{"formula": "amorphous Ge38In10Se52", "xc": "r²SCAN+rVV10", "remark": "a learned potential made the glass; this method failed its lab check; its conductivities tend to be low", "Allen-Feldman thermal conductivity (600 K) [W/(m K)]": 0.211}
{"formula": "amorphous Sn-Al-Ga-O (cation ratio Sn:Al:Ga = 39:31:30)", "xc": "r²SCAN+rVV10", "remark": "a learned potential made the glass; this method failed its lab check; its conductivities tend to be low", "Allen-Feldman thermal conductivity (100 K) [W/(m K)]": 0.428, "Allen-Feldman thermal conductivity (150 K) [W/(m K)]": 0.598, "Allen-Feldman thermal conductivity (200 K) [W/(m K)]": 0.720, "Allen-Feldman thermal conductivity (250 K) [W/(m K)]": 0.809, "Allen-Feldman thermal conductivity (400 K) [W/(m K)]": 0.953, "Allen-Feldman thermal conductivity (500 K) [W/(m K)]": 0.999}